NaBaBi (P-62m), holes / r²SCAN + SOC (remark: The undoped crystal's own electrons and holes change the coefficient by 10 μV/K or more up to 10¹⁸ per cm³ at 600 K and up to 10¹⁹ at 900 K, and the second set's often at heavier doping and lower temperature too. Those values, of which some even have their sign reversed, hang on the gap, and on giving electrons and holes the same relaxation time. r2SCAN usually makes a gap too narrow. HSE06 gives these bands a gap of 0.47 eV) / Seebeck coefficient α for a doping density of 1e+18/cm³ at 600 K 499 μV/K / Seebeck coefficient α for a doping density of 1e+19/cm³ at 600 K 320 μV/K / Seebeck coefficient α for a doping density of 1e+20/cm³ at 600 K 168 μV/K / Seebeck coefficient α for a doping density of 1e+21/cm³ at 600 K 63 μV/K
chalcopyrite InGaP2 (I-42d, No. 122), antisite phosphorus on the indium sublattice / HSE06 / transition level ε(2+/+) measured from the VBM 0.89 eV / transition level ε(2+/+) measured down from the CBM 1.08 eV / transition level ε(+/0) measured from the VBM 1.16 eV / transition level ε(+/0) measured down from the CBM 0.80 eV / transition level ε(0/−) measured from the VBM 1.77 eV / transition level ε(0/−) measured down from the CBM 0.20 eV
Y6GaSe3S2 (C2/m, No. 12) / r2SCAN / bulk elastic modulus 80 GPa
NaBaIrH6 (F-43m, No. 216) / r2SCAN / bulk elastic modulus 36 GPa
TaNbMo14 (Cmmm, No. 65) / r2SCAN / mean atomic volume 15.9 Å^3/atom
BaCuO2 (barium cuprate) (Cmcm, No. 63) / r²SCAN shifted to the HSE06 gap / refractive index along the a axis at 589 nm 1.89 / n (E ∥ b, λ = 589 nm) 2.08 / refractive index for 589 nm light polarised parallel to the c-axis 3.07
MgHgTe2 (R3m) / r²SCAN + SOC (remark: The undoped crystal's own electrons and holes change the coefficient by 10 μV/K or more up to 10¹⁸ per cm³ at 600 K and up to 10¹⁹ at 900 K, and the second set's often at heavier doping and lower temperature too. Those values, of which some even have their sign reversed, hang on the gap, and on giving electrons and holes the same relaxation time. r2SCAN usually makes a gap too narrow. HSE06 gives these bands a gap of 0.74 eV) / ratio of electrical conductivity to relaxation time at room temperature without doping 0.00028 ×10¹⁸ per Ω m s / ratio of electrical conductivity to relaxation time at 600 K without doping 0.047 ×10¹⁸ per Ω m s / ratio of electrical conductivity to relaxation time at 900 K without doping 0.33 ×10¹⁸ per Ω m s
LaCu2BiO2Se2 (P4mm, No. 99) / MACE-MPA-0 (machine-learned potential) / C11 128.4 GPa / C12 45.13 GPa / C13 50.76 GPa / C33 86.27 GPa / C44 -8.96 GPa
TiCoAl2 (R-3m, No. 166), (11-20) slab, d_slab = 6.9 Å / PBEsol / net magnetization 0.35 μ_B/atom
FeF3 (ferric fluoride) (P6/mmm, No. 191) / r²SCAN+U / mean atoms-in-molecules (AIM) basin volume for Fe 7.2 Å3 / mean atoms-in-molecules (AIM) basin volume for F 15.0 Å3
amorphous Nb2O5, Ge on Nb's site, mean over sites / HSE06 (remark: this method missed its lab check; a learned potential made the glass) / E_vert(0→-1) referenced to the valence band maximum 2.96 eV / E_CBM − ε_vert(0→-1) 1.35 eV / E_vert(-3→-2) referenced to the valence band maximum 1.36 eV / E_CBM − ε_vert(-3→-2) 2.97 eV
Sc3Mg (P4/mmm, No. 123) / r2SCAN / plasma frequency 2.68 eV / root-mean-square Fermi velocity 3.24 ×10⁵ m/s / electrical resistivity times electron MFP 24.9 ×10⁻¹⁶ Ω m² / smallest intraband plasma frequency 2.43 eV / maximum plasma frequency 2.79 eV / product of resistivity and electron mean free path along the most favourable axis 24.4 ×10⁻¹⁶ Ω m²
CaTa2O6 (calcium metatantalate) (C2/m, No. 12) / PBEsol / directionally averaged long-wavelength refractive index 2.007
La2GeI2 (R-3m, No. 166) / r²SCAN+rVV10 / rms vibrational amplitude of lanthanum along a single axis at T = 0 K 0.037 Å / rms vibrational amplitude of germanium along a single axis at T = 0 K 0.044 Å / rms vibrational amplitude of iodine along a single axis at T = 0 K 0.044 Å
CrAt2 (C2/m, No. 12) / HSE06 / calculated band-gap energy 1.93 eV
D019 Zr3Al / r2SCAN (remark: metallic, and in good metals electrons carry most of the heat) / carrier thermal conductivity at room temperature according to the Wiedemann–Franz law 13 W/m·K / bulk modulus divided by modulus of rigidity 2.09 / compressional wave velocity 5.30 km s⁻¹ / transverse elastic wave velocity v_t 2.86 km s⁻¹ / average sound speed v_avg 3.20 km s⁻¹ / T_Debye 344 K / theoretical minimum κ_L 0.80 W/m·K
Na3Ag2SbO6 (C2/m, No. 12) / r2SCAN / density-of-states mass of conduction electrons 15 m_e / effective density of states for electrons at room temperature 1.5e+21 cm^-3 / E(next same-spin CB) − E(lowest CB) 0.05 eV / hole effective mass m_h* 6.3 m_e / density-of-states mass m_d* for holes 9.4 m_e / N_V (300 K) 7.3e+20 cm^-3
tetragonal BaWO4 (001) covered by orthorhombic PbZrO3 (001) / r²SCAN+rVV10 / ideal work of separation 1.34 J/m² / shortest interatomic distance across the interface 2.30 Å / interface dipole potential step ΔV 0.54 eV
Sr2Zn2AsP2 (C2/m, No. 12) / r2SCAN / bulk elastic modulus 59 GPa
HfTiS4 (P2_1/m, No. 11), neutral sulfur self-interstitial, supercell of 36 atoms / M06-2X / calculated largest E_g near the Fermi energy 3.728 eV / calculated ε(lowest unoccupied) − ε(highest occupied) 3.728 eV
Ga3AlO6 (P-1, No. 2) / r2SCAN / Ga rms displacement from equilibrium along a, ⟨u_a²⟩^(1/2), at 298 K 0.059 Å / b-axis RMS displacement of Ga at 298 K 0.064 Å / root-mean-square displacement of gallium along the c axis at 298 K 0.061 Å / Al rms displacement from equilibrium along a, ⟨u_a²⟩^(1/2), at 298 K 0.060 Å / b-axis RMS displacement of Al at 298 K 0.062 Å / root-mean-square displacement of aluminum along the c axis at 298 K 0.064 Å
Sr4Cu3Zn (Pmm2, No. 25) / r2SCAN / bulk elastic modulus 27 GPa
LiMg4Os2H13 (P6_3/mmc, No. 194) / r2SCAN / density-of-states mass of conduction electrons 2.2 m_e / effective density of states for electrons at room temperature 8.4e+19 cm^-3 / spacing of the two lowest CBs 0.03 eV / hole effective mass m_h* 8.5 m_e / density-of-states mass m_d* for holes 12 m_e / N_V (300 K) 1.1e+21 cm^-3
zinc-blende GaP (F-43m), N on P's site next to a vacancy of Ga / HSE06 (remark: N_P–v_Ga can rearrange into a lower defect; v_Ga can rearrange into a lower defect) / E_bind (> 0 is attractive) for Fermi level at the valence band maximum 0.05 eV / E_bind (> 0 is attractive) for Fermi level in the middle of the gap 0.51 eV / E_bind (> 0 is attractive) for Fermi level at the conduction band minimum 0.51 eV / E_bind (> 0 is attractive) for neutral defects 0.05 eV
Ba2Mg6Si3 (P-62m, No. 189) / r2SCAN / plasma frequency 2.06 eV / root-mean-square Fermi velocity 3.27 ×10⁵ m/s / electrical resistivity times electron MFP 39.8 ×10⁻¹⁶ Ω m² / smallest intraband plasma frequency 1.49 eV / maximum plasma frequency 2.89 eV / product of resistivity and electron mean free path along the most favourable axis 20.8 ×10⁻¹⁶ Ω m²
AgAu3InGa (P2_1/m, No. 11) / r2SCAN / imaginary part of the interband dielectric function at 0.5 eV 138 / imaginary part of the interband dielectric function at 0.75 eV 77 / imaginary part of the interband dielectric function at 1 eV 42 / imaginary part of the interband dielectric function at 1.25 eV 31 / imaginary part of the interband dielectric function at 1.5 eV 28 / imaginary part of the interband dielectric function at 2 eV 16
Na2AgZnF8 (P-1) / r²SCAN shifted to the HSE06 gap / refractive index extrapolated to infinite wavelength 1.70 / high-frequency dielectric constant 2.88 / real part of the complex refractive index at 589 nm 1.87 / birefringence in the long-wavelength limit 0.416 / birefringence at a wavelength of 589 nm 0.567 / direct absorption edge (α = 1 μm⁻¹) 2.35 eV
La2Zn2Sn (Cmmm, No. 65) / r2SCAN / imaginary part of the interband dielectric function at 0.5 eV 44 / imaginary part of the interband dielectric function at 0.75 eV 39 / imaginary part of the interband dielectric function at 1 eV 32 / imaginary part of the interband dielectric function at 1.25 eV 31 / imaginary part of the interband dielectric function at 1.5 eV 24 / imaginary part of the interband dielectric function at 2 eV 16
Cu3Al2CrO6 (C2/m, No. 12) / r²SCAN+U / bulk elastic modulus 180 GPa
ThCr2Si2-type PrCo2Si2 (I4/mmm) / r2SCAN / R(450 nm) 38 % / R(550 nm) 41 % / R(633 nm) 42 % / R(650 nm) 42 %
Ba2V5As5 (I4/m, No. 87) / PBEsol / logarithmic average phonon frequency ω_log 15.9 meV / London penetration depth λ_L in the clean limit 84 nm / ξ_0 (clean limit) 620 nm / λ_ep⟨(ħω)²⟩ 194 meV²
Cs2UBr4F2 (C2/m, No. 12) / r²SCAN+U / absolute value of eQV_zz/h at the bromine nucleus 72.9 MHz / highest Br NQR frequency 39.3 MHz / F-site V_zz 2.36 ×10²¹ V/m² / η_Q(F) 0.32